DFT results

PbGaO2Cl (P21/m) was studied in r2SCAN+rVV10, where its electrons per atom (filled shells, Ga 4p) equals 0.8, its band centre from the valence band top (filled shells, Ga 4p) equals -3.47 eV, its electrons per atom (filled shells, O 2p) equals 4.9, its band centre from the valence band top (filled shells, O 2p) equals -2.45 eV, its electrons per atom (filled shells, Cl 3p) equals 5.4 and its band centre from the valence band top (filled shells, Cl 3p) equals -2.01 eV.
Within r2SCAN+U, C2Fe2LiNa5O14P2 (Pm) is found to have an electrons per atom (filled shells, O 2p) of 5.0 and a band centre from the valence band top (filled shells, O 2p) of -4.47 eV.
ordered Sn0.5Ge0.5Se (Pmc21) was studied in r2SCAN+rVV10, where its electrons per atom (filled shells, Se 4p) equals 4.4 and its band centre from the valence band top (filled shells, Se 4p) equals -2.93 eV.
Within r2SCAN meta-GGA, Mg15V (P-6m2) is found to have an electrons per atom (filled shells, V 3d) of 4.2 and a band centre from the Fermi level (filled shells, V 3d) of -1.05 eV.
Au7Cu5Sr (Imm2) was studied in r2SCAN meta-GGA, where its electrons per atom (filled shells, Cu 3d) equals 9.8, its band centre from the Fermi level (filled shells, Cu 3d) equals -2.59 eV, its electrons per atom (filled shells, Au 5d) equals 9.8 and its band centre from the Fermi level (filled shells, Au 5d) equals -4.53 eV.
Within r2SCAN meta-GGA, CaLaPdSi3 (Fmmm) is found to have an electrons per atom (filled shells, Si 3p) of 3.1 and a band centre from the Fermi level (filled shells, Si 3p) of -2.99 eV.
Ir3Mg2Ta (Cmmm) was studied in r2SCAN meta-GGA, where its electrons per atom (filled shells, Ta 5d) equals 3.9, its band centre from the Fermi level (filled shells, Ta 5d) equals -4.35 eV, its electrons per atom (filled shells, Ir 5d) equals 8.3 and its band centre from the Fermi level (filled shells, Ir 5d) equals -3.50 eV.
Ca3In12Y (P4/mmm) was studied in r2SCAN meta-GGA, where its electrons per atom (filled shells, Y 4d) equals 2.3, its band centre from the Fermi level (filled shells, Y 4d) equals -2.17 eV, its electrons per atom (filled shells, In 5s) equals 1.3, its band centre from the Fermi level (filled shells, In 5s) equals -5.22 eV, its electrons per atom (filled shells, In 5p) equals 2.1 and its band centre from the Fermi level (filled shells, In 5p) equals -2.84 eV.
europous sulfate (Pnma) was studied in r2SCAN meta-GGA, where its electrons per atom (filled shells, O 2p) equals 4.6 and its band centre from the valence band top (filled shells, O 2p) equals -7.27 eV.
Within r2SCAN meta-GGA, Na4O8P2Pd (C2/m) is found to have an electrons per atom (filled shells, Pd 4d) of 8.6, a band centre from the valence band top (filled shells, Pd 4d) of -1.32 eV, an electrons per atom (filled shells, P 3p) of 1.1, a band centre from the valence band top (filled shells, P 3p) of -5.54 eV, an electrons per atom (filled shells, O 2p) of 5.1 and a band centre from the valence band top (filled shells, O 2p) of -3.38 eV.
Within r2SCAN meta-GGA, Ba2Nb4O18Ti3 (P21/c) is found to have an electrons per atom (filled shells, Ba 5p) of 5.9, a band centre from the valence band top (filled shells, Ba 5p) of -10.14 eV, an electrons per atom (filled shells, Ti 3d) of 1.9, a band centre from the valence band top (filled shells, Ti 3d) of -2.82 eV, an electrons per atom (filled shells, Nb 4d) of 2.5 and a band centre from the valence band top (filled shells, Nb 4d) of -3.43 eV.
Fe3MoO12Sr4 (P4/mmm) was studied in r2SCAN+U, where its electrons per atom (filled shells, Fe 3d) equals 5.6, its band centre from the valence band top (filled shells, Fe 3d) equals -6.03 eV, its electrons per atom (filled shells, Mo 4d) equals 3.3, its band centre from the valence band top (filled shells, Mo 4d) equals -5.46 eV, its electrons per atom (filled shells, O 2p) equals 5.1 and its band centre from the valence band top (filled shells, O 2p) equals -2.94 eV.
AmCrEuO6Sn (F-43m) was studied in r2SCAN+U, where its electrons per atom (filled shells, Sn 5p) equals 0.8, its band centre from the Fermi level (filled shells, Sn 5p) equals -6.17 eV, its electrons per atom (filled shells, O 2p) equals 5.0 and its band centre from the Fermi level (filled shells, O 2p) equals -4.16 eV.
Within r2SCAN+rVV10, Bi4CaPd3Sr2 (P-4m2) is found to have an electrons per atom (filled shells, Pd 4d) of 9.5, a band centre from the Fermi level (filled shells, Pd 4d) of -2.73 eV, an electrons per atom (filled shells, Bi 6s) of 1.8, a band centre from the Fermi level (filled shells, Bi 6s) of -10.94 eV, an electrons per atom (filled shells, Bi 6p) of 3.9 and a band centre from the Fermi level (filled shells, Bi 6p) of -2.54 eV.
Within r2SCAN meta-GGA, B3NaO7Se (P21/c) is found to have an electrons per atom (filled shells, B 2p) of 1.1, a band centre from the valence band top (filled shells, B 2p) of -5.56 eV, an electrons per atom (filled shells, Se 4p) of 2.2, a band centre from the valence band top (filled shells, Se 4p) of -4.62 eV, an electrons per atom (filled shells, O 2p) of 4.9 and a band centre from the valence band top (filled shells, O 2p) of -3.24 eV.
Within r2SCAN+rVV10, Ba4OSb2 (I4mm) is found to have an electrons per atom (filled shells, Ba 5p) of 5.9, a band centre from the valence band top (filled shells, Ba 5p) of -13.35 eV, an electrons per atom (filled shells, Sb 5s) of 1.8, a band centre from the valence band top (filled shells, Sb 5s) of -7.79 eV, an electrons per atom (filled shells, Sb 5p) of 4.9 and a band centre from the valence band top (filled shells, Sb 5p) of -0.98 eV.
Within r2SCAN meta-GGA, SrAu2 (I41/amd) is found to have an electrons per atom (filled shells, Au 5d) of 9.8 and a band centre from the Fermi level (filled shells, Au 5d) of -4.49 eV.
Within r2SCAN+rVV10, C9H4N2O4Pb (P21/c) is found to have an electrons per atom (filled shells, O 2p) of 4.7, a band centre from the valence band top (filled shells, O 2p) of -3.33 eV, an electrons per atom (filled shells, N 2p) of 3.7, a band centre from the valence band top (filled shells, N 2p) of -5.47 eV, an electrons per atom (filled shells, H 1s) of 0.7 and a band centre from the valence band top (filled shells, H 1s) of -6.95 eV.
Ga2PdRh3 (Pmc21) was studied in r2SCAN meta-GGA, where its electrons per atom (filled shells, Rh 4d) equals 8.3, its band centre from the Fermi level (filled shells, Rh 4d) equals -2.46 eV, its electrons per atom (filled shells, Pd 4d) equals 9.2, its band centre from the Fermi level (filled shells, Pd 4d) equals -3.17 eV, its electrons per atom (filled shells, Ga 4s) equals 1.1 and its band centre from the Fermi level (filled shells, Ga 4s) equals -7.27 eV.
trirutile-type nickel tantalate was studied in r2SCAN+U, where its electrons per atom (filled shells, Ni 3d) equals 8.2, its band centre from the valence band top (filled shells, Ni 3d) equals -2.40 eV, its electrons per atom (filled shells, Ta 5d) equals 2.3, its band centre from the valence band top (filled shells, Ta 5d) equals -4.10 eV, its electrons per atom (filled shells, O 2p) equals 5.0 and its band centre from the valence band top (filled shells, O 2p) equals -2.77 eV.
C26H28Cl2N4O2RuS2 (C2) was studied in r2SCAN+rVV10, where its electrons per atom (filled shells, N 2p) equals 3.6, its band centre from the valence band top (filled shells, N 2p) equals -5.02 eV, its electrons per atom (filled shells, H 1s) equals 0.7, its band centre from the valence band top (filled shells, H 1s) equals -6.59 eV, its electrons per atom (filled shells, Ru 4d) equals 7.0 and its band centre from the valence band top (filled shells, Ru 4d) equals -1.69 eV.
Within r2SCAN meta-GGA, gadolinium gallium borate (R32) is found to have an electrons per atom (filled shells, Ga 4p) of 0.8, a band centre from the valence band top (filled shells, Ga 4p) of -4.49 eV, an electrons per atom (filled shells, B 2p) of 1.0, a band centre from the valence band top (filled shells, B 2p) of -4.56 eV, an electrons per atom (filled shells, O 2p) of 4.9 and a band centre from the valence band top (filled shells, O 2p) of -2.90 eV.
Within r2SCAN+rVV10, Hg2Cr2O8·H2O (C2/c) is found to have an electrons per atom (filled shells, H 1s) of 0.3 and a band centre from the valence band top (filled shells, H 1s) of -6.74 eV.
Within r2SCAN meta-GGA, AgBa6Ga2 (Immm) is found to have an electrons per atom (filled shells, Ba 5p) of 6.0, a band centre from the Fermi level (filled shells, Ba 5p) of -14.47 eV, an electrons per atom (filled shells, Ag 4d) of 9.9, a band centre from the Fermi level (filled shells, Ag 4d) of -4.59 eV, an electrons per atom (filled shells, Ga 4s) of 1.6 and a band centre from the Fermi level (filled shells, Ga 4s) of -5.50 eV.